Computed values

- Bi4O4Se3 [Amm2], electrons: HSE06 with spin–orbit coupling highest power factor normalised by the relaxation time at 300 K with a Seebeck coefficient of magnitude no less than 100 microvolts per K 3.9 ×10¹⁰ W/(m K² s)
- delafossite AgScO₂, holes: HSE06 with spin–orbit coupling largest ratio of power factor to scattering time at 300 K 40 ×10¹⁰ W/(m K² s), largest ratio of power factor to scattering time at 600 K 81 ×10¹⁰ W/(m K² s), largest ratio of power factor to scattering time at 900 K 100 ×10¹⁰ W/(m K² s)
- Cu2MgSnSe4 [I-4], holes: r²SCAN with spin–orbit coupling (remark: The undoped crystal's own electrons and holes change the coefficient by 10 μV/K or more up to 10¹⁸ per cm³ at 300 K, up to 10¹⁹ at 600 K and up to 10²⁰ at 900 K, and the second set's often at heavier doping and lower temperature too. Those values, of which some even have their sign reversed, hang on the gap, and on giving electrons and holes the same relaxation time. r2SCAN usually makes a gap too narrow. HSE06 gives these bands a gap of 0.93 eV) highest power factor normalised by the relaxation time at 300 K with a Seebeck coefficient of magnitude no less than 100 microvolts per K 16 ×10¹⁰ W/(m K² s)
- MgBeSn₂As₄ [I4̄], holes: r²SCAN with spin–orbit coupling (remark: The undoped crystal's own electrons and holes change the coefficient by 10 μV/K or more up to 10¹⁸ per cm³ at 900 K, and the second set's often at heavier doping and lower temperature too. Those values hang on the gap, and on giving electrons and holes the same relaxation time. r2SCAN usually makes a gap too narrow. HSE06 gives these bands a gap of 1.20 eV) largest ratio of power factor to scattering time at 300 K 8.4 ×10¹⁰ W/(m K² s), largest ratio of power factor to scattering time at 600 K 31 ×10¹⁰ W/(m K² s), largest ratio of power factor to scattering time at 900 K 59 ×10¹⁰ W/(m K² s)
- rosiaite-type SrSb₂O₆, holes: HSE06 with spin–orbit coupling (remark: The holes are so heavy that they may hop rather than move in bands, which the calculation assumes) largest ratio of power factor to scattering time at 300 K 19 ×10¹⁰ W/(m K² s), largest ratio of power factor to scattering time at 600 K 23 ×10¹⁰ W/(m K² s), largest ratio of power factor to scattering time at 900 K 24 ×10¹⁰ W/(m K² s)
- YbMg₂Sb₂ [P3̄m1], electrons as charge carriers: r²SCAN with spin–orbit coupling (remark: The undoped crystal's own electrons and holes change the coefficient by 10 μV/K or more up to 10²⁰ per cm³ at 300 K, up to 10²⁰ at 600 K and up to 10²¹ at 900 K, and the second set's often at heavier doping and lower temperature too. Those values hang on the overlap, and on giving electrons and holes the same relaxation time. r2SCAN can close a real gap. HSE06 gives these bands a gap of 0.65 eV) largest ratio of power factor to scattering time at 300 K 13 ×10¹⁰ W/(m K² s), largest ratio of power factor to scattering time at 600 K 36 ×10¹⁰ W/(m K² s), largest ratio of power factor to scattering time at 900 K 59 ×10¹⁰ W/(m K² s)
- Ca₄Te₂SeS [P2/m], electrons as charge carriers: r²SCAN with spin–orbit coupling largest ratio of power factor to scattering time at 300 K 10 ×10¹⁰ W/(m K² s), largest ratio of power factor to scattering time at 600 K 29 ×10¹⁰ W/(m K² s), largest ratio of power factor to scattering time at 900 K 52 ×10¹⁰ W/(m K² s)
- Ca2ScSbO6 [P21/c], holes: r²SCAN with spin–orbit coupling largest ratio of power factor to scattering time at 300 K 19 ×10¹⁰ W/(m K² s), largest ratio of power factor to scattering time at 600 K 23 ×10¹⁰ W/(m K² s), largest ratio of power factor to scattering time at 900 K 25 ×10¹⁰ W/(m K² s)